compound	space group	system	theory	longest distance from In to its first shell of neighbours [Å]	strain normal to the (001) plane [%]
InGaBi2	C2/m	+0.8% biaxial strain in the (001) plane	r2SCAN meta-GGA	3.876	-0.695